We ran HSE06+D3(BJ) on ReTiS3Se (P3m1) and found that its conventional cell volume (6 atoms) is 105.8 Å³ and its volume per atom is 17.63 Å³.
When Pt2Au3 (R-3m) is calculated with DFT (r2SCAN), the cell volume V (hexagonal axes) is 247.7 Å³ and the number of atoms in the cell is 15.
We ran DFT (r2SCAN) on GaV3N (Cmcm) and found that its cell volume V (20 atoms) is 236.8 Å³.
We ran r2SCAN+rVV10 on TaSc2N3 (Pnma) and found that its volume of the unit cell (24 atoms) is 259.9 Å³.
We ran DFT (r2SCAN) on InPdRhLa (P-6m2) and found that its unit-cell volume is 172.6 Å³ and its number of formula units Z is 2.
We ran DFT-PBEsol on ZrVH3 (Cmcm) and found that its cell volume (Z = 4) is 171.2 Å³.
When Ga2Zn2S2Se3 (P-3m1) is calculated with DFT (LDA), the conventional cell volume is 182.4 Å³ and the number of atoms in the cell is 9.
We ran PET-MAD-S 1.6 (machine-learned potential) on CdMg4S5 (R3m) and found that its unit-cell volume (hexagonal axes) is 696.9 Å³ and its number of formula units Z is 3.